Formula & Space group & Case & Method & Remark & Result \\
\hline
NiMn5O12 & C2/m & - & r²SCAN+U+rVV10 & - & 44 component of the elastic stiffness tensor in Voigt notation 12.8 GPa; 55 component of the elastic stiffness tensor in Voigt notation 12.9 GPa; 66 component of the elastic stiffness tensor in Voigt notation 154 GPa; 15 component of the elastic stiffness tensor in Voigt notation 5.3 GPa; 25 component of the elastic stiffness tensor in Voigt notation -5.2 GPa; 35 component of the elastic stiffness tensor in Voigt notation 0.0 GPa \\
VPt4 & C2/m & - & DFT (PBEsol) & - & theoretical density 19.00 g/cm^3; average nearest-neighbour interatomic distance 2.702 Å; a-axis length 8.691 Å; unit-cell parameter b 3.845 Å; cell length c 6.147 Å; interaxial angle β in the conventional cell 135.0 ° \\
Na3I2Cl & Immm & - & HSE06 hybrid DFT & - & calculated VBM–CBM gap 4.63 eV \\
AgCuP2O6 & C2/c & - & r²SCAN with spin–orbit coupling & - & r2SCAN band gap with spin-orbit coupling 1.87 eV \\
glassy Zr–O (33.3 at.% Zr and 66.7 at.% O) & - & Rh substitutional on Zr, average over sites & HSE06 hybrid DFT & this method missed its lab check; a learned potential made the glass & unrelaxed charge transition level from E_VBM, -3 → -2 in the -3 geometry 2.71 eV; E_CBM − ε_vert(-3→-2) 2.50 eV \\
GaAl3As2Bi2 & P3m1 & - & MS-B86bl & - & electronic density of states near the Fermi level (within about 0.2 eV) 0.047 states/eV per atom \\
Sc2NiB6 & Pbam & - & r2SCAN meta-GGA & - & bulk modulus K 209 GPa \\
Ba6Fe25S27 & P-4m2 & - & r2SCAN meta-GGA & - & effective mass of holes in the a–b plane 7.3 m₀ \\